Calculated properties

compound	space group	experimental value	functional	modulus of rigidity [GPa]	modulus of elasticity in tension [GPa]
SrZrO3	Pnma	Young's modulus 170 GPa (perovskite)	r2SCAN	90	227
HfSb	P213	-	r2SCAN	59	153
EuLuAgTe3	Cmcm	-	r2SCAN+rVV10	14	39
LaNCl	C2/m	-	r2SCAN+rVV10	21.3	53.4